1. YC2/Ge (001) Schottky contact: r2SCAN meta-GGA interfacial energy 0.41 J/m2